Simulation summary

Calculations on Nb4W3Mo4 (C2/m) with r²SCAN yield a ρλ along the worst axis of 9.90 ×10⁻¹⁶ Ω m².

Calculations on P63/mmc C(0001) on Fm-3m RbBr(100) with r²SCAN+rVV10 yield a shortest interatomic distance across the interface of 3.56 angstrom and an interface dipole barrier of -0.10 eV.

Calculations on Pt2Rh2Ru (#71) with r²SCAN yield a C11 of 521 GPa, a C12 of 210 GPa, a C13 of 157 GPa, a C22 of 442 GPa, a C23 of 222 GPa and a C33 of 460 GPa.

With r²SCAN+rVV10 with HSE06 band edges, we obtain for the bixbyite Dy2O3 (110)/cubic PbS (100) heterojunction (remark: 4f levels left out) a valence band discontinuity ΔEv (positive if higher in Dy2O3) of -2.71 eV and a conduction band discontinuity ΔEc (positive if higher in Dy2O3) of 2.34 eV.

With r²SCAN, we obtain for Ir2SrTa2 (#139) a DOS at EF with SOC of 0.59 per eV per atom.

Calculations on cubic perovskite BaNbO3 (Pm-3m) (double counting: following, bands: pbesol, kelvin: 600) with PBEsol+DMFT at 600 K with no U on the anions, paramagnetic yield an Eg (DMFT, paramagnetic) of 0.0 eV, a DMFT mass renormalization of 1.15, a Sommerfeld parameter γ per f.u. in dynamical mean-field theory (DMFT) of 3.3 mJ/(mol K²), a largest long-time local moment (z component, paramagnetic DMFT) of 0.13 Bohr magnetons and a largest unscreened (instantaneous) local moment along one axis within DMFT of 1.554 Bohr magnetons.

With r²SCAN, we obtain for SrTaSbO6 (P-31c) an electron effective mass m* of 0.84 m0.

Calculations on monochlorosilane (SiH3Cl) (#31) with HSE06+D3 (remark: without LO-TO splitting) yield a highest-frequency Γ mode without LO–TO splitting of 2285 1/cm.

Calculations on Zr on La's site in cubic La2O3 (Ia-3) (site 8a at 0 0 0) with HSE06 yield an emission bandwidth at 300 K for hole capture by a center of charge 0 of 0.58 eV.

Calculations on NiRhSc6 (#139) with r²SCAN yield a ratio of absorption cross-section to particle volume for a small sphere suspended in water at wavelengths of 400 to 700 nm of 21 μm²/μm³ and a ratio of absorption cross-section to particle volume for a small sphere suspended in water at wavelengths of 700 to 1350 nm of 7.5 μm²/μm³.

Calculations on Br3Gd5O10Se2 (#12) (for T = 300 K) with r²SCAN yield a median mean free path of heat carriers of 3.0 nm, a κ-weighted median phonon speed of 2.0 km s⁻¹ and a median heat-carrier lifetime of 1.7 ps.

Calculations on GaMgRhTi (#216) with TM yield a mean atomic volume of 14.8 Å3/atom.

With r²SCAN, we obtain for CoGa2Mn (#139) a modulus of rigidity of 72.0 GPa, an elastic modulus (E) of 182 GPa, a ν of 0.27, a calculated density of 8.04 g/cc, a B of 129 GPa and a universal anisotropy factor AU of 0.39.

Calculations on omega-tungsten diboride with r²SCAN yield a Fermi velocity vF (rms) of 0.71 ×10⁶ m/s, a logarithmic average phonon frequency ω_log of 30 meV, a coupling-weighted RMS phonon energy of 47 meV, a product λ⟨ω²⟩ of electron-phonon coupling strength and mean-square phonon energy of 790 meV², a median phonon energy weighted by α²F(ω)/ω of 21 meV and a phonon cutoff energy of 120 meV.

Calculations on CoGa4Zn (#72) with r²SCAN yield an ε2^inter(0.5 eV) of 41, an ε2^inter(0.75 eV) of 47, an ε2^inter(1 eV) of 46, an ε2^inter(1.25 eV) of 36, an ε2^inter(1.5 eV) of 36 and an ε2^inter(2 eV) of 25.

Calculations on Hf2PdSi2 (#71) with PBEsol yield a mean atomic volume of 16.2 Å3/atom.

Calculations on a calcium antisite on the tin site in calcium orthostannate (Ca2SnO4) (#55) (growth conditions giving the lowest defect formation energy) with r²SCAN with HSE06 band edges yield a formation energy with the Fermi level at midgap of 1.85 eV.

With r²SCAN, we obtain for Si(001)/NiSi(001) heterointerface with Ga atoms occupying Si sites (areal density 1.12 × 10¹⁴ cm⁻²) (remark: an idealized interface; this method failed its lab check) a Schottky barrier height change for electrons relative to the clean interface of -0.05 eV.

Calculations on CoRh2Ir (I-4m2) with r²SCAN yield a computed SOC-corrected band gap of 0.00 eV.

Calculations on F6PbRb2Zn (#225) with DD-RSH-CAM yield a computed lowest direct band-gap energy E_dir of 8.529 eV.

Calculations on AuCa6Pt2 (#71) with r²SCAN yield a computed energy gap of 0.00 eV.

Calculations on F2FeSe2 (#65) with r²SCAN+rVV10 yield an E_form of -1.22 eV per atom.

With r²SCAN, we obtain for non-crystalline Si21.7La9.9Sr7.9O49N11.5 (remark: a learned potential made the glass) a formation energy per atom of -2.840 eV per atom.

Calculations on substitutional silver in diamond cubic silicon with r²SCAN with HSE06 band edges yield a charge-state transition level (+/0) referenced to the VBM of 0.47 eV, a charge-state transition level (+/0) under the CBM of 0.68 eV, a charge-state transition level (0/-) referenced to the VBM of 0.82 eV and a charge-state transition level (0/-) under the CBM of 0.33 eV. Measurements on Si (Fd-3m) find a defect level above the valence band of 0.38 eV (for Ag, donor, substitutional), a defect level below the conduction band of 0.8208 eV (for Ag, donor, optical ionisation threshold, approximate, photothermal ionisation spectroscopy), a defect level above the valence band of 0.34 eV (for Ag, 300 K, acceptor) and a defect level below the conduction band of 0.55 eV (for Ag, acceptor, substitutional, DLTS).

Calculations on Pd4S (P-421c) with r²SCAN yield a maximum phonon frequency of 325 1/cm, an average phonon frequency ⟨ω⟩ of 149 1/cm, a Debye temperature from the mean lattice vibrational frequency of 285 K, a maximum phonon gap of 39 1/cm, an energy of zero-point lattice vibrations of 27.7 meV per atom and a heat capacity per unit mass at constant volume and 298 K of 0.259 J/(g K).

Calculations on CuSb2Yb (#129) with r²SCAN yield an average Bader volume of Yb of 16.6 Å3, an average Bader volume of Cu of 15.0 Å3 and an average Bader volume of Sb of 29.8 Å3.

Calculations on Co8Se18Ta (#166) with r²SCAN+rVV10 yield an incompressibility of 55 GPa.

With SCAN+rVV10, we obtain for AgCd2Pt (#123) a mean atomic volume of 17.4 Å3/atom.

Calculations on Co2PdSe6 (#12) with r²SCAN+rVV10 yield a cobalt electric field gradient (Vzz) of 3.01 ×10²¹ V/m², an EFG asymmetry (Co) of 0.35, an abs(CQ) for Co of 30.5 MHz and a highest NQR transition frequency for Co of 6.46 MHz.

Calculations on C5H5CuN6O (P21/c) with r²SCAN+rVV10 yield a ratio of bulk to shear moduli (K/G) of 3.60, a longitudinal acoustic velocity of 4.08 km s⁻¹, a transverse sound velocity of 1.84 km s⁻¹, a mean sound speed of 2.07 km s⁻¹, a Debye temperature (ΘD) of 287 K and a minimum lattice thermal conductivity of 0.93 W m⁻¹ K⁻¹.

Calculations on Ru2Al2Co (R3m) with MACE-MPA-0 (machine-learned potential) yield a mean atomic volume of 13.7 Å3/atom.

With PBEsol, we obtain for Hg3SeTe2 (Cm) (Cm order) an E_form of -0.15 eV per atom.